Simulation summary

According to r²SCAN+rVV10 shifted to the HSE06 gap, SbHCl₆ [#2] has a photon energy at which the direct absorption coefficient reaches 1 μm⁻¹ of 3.35 eV, a theoretical absorption edge offset above E_g of 0.10 eV, a photon energy at which the direct absorption coefficient reaches 10 μm⁻¹ of 3.62 eV, a direct optical absorption coefficient α at λ = 589 nm of 0.00 per μm and a η_max of an ideal 0.5 μm thick solar cell (direct transitions only) of 1.9 %.